| Compound | Space group | Theory | ΔEf [eV/atom] | experimental value |
|---|---|---|---|---|
| Ni2Si | Pnma | r2SCAN+D3 | -0.6 | formation enthalpy = -33.6 kcal/mol (298 K) |